First-principles data

Sc<sub>5</sub>Zr (Amm2, #38) by r²SCAN → magnetic moment per atom 0.0 μB/atom